[PBE] TiCo6Si6 (P6/mmm): volume of the unit cell (Z = 1) = 152.5 Å³